{"compound": "RaS2O7", "space_group": "C2/c", "method": "r²SCAN+rVV10", "density [g/cm³]": 4.15, "energy above competing phases [meV/atom]": 68, "cohesive energy [eV/atom]": 4.69}
{"compound": "hexagonal antiperovskite Cs3AuO", "method": "PBE", "density [g/cm³]": 4.97, "cohesive energy [eV/atom]": 2.42}
{"compound": "Cs2 K8 O20 U5", "space_group": "C2/m, no. 12", "method": "r2SCAN", "volume [Å³/atom]": 18.3}
{"compound": "Hf3 Mo2 Si3", "space_group": "P63/mcm, no. 193", "method": "r2SCAN", "density [g/cm³]": 10.21, "cohesive energy [eV/atom]": 6.26, "states at Fermi level [per eV per atom]": 0.33}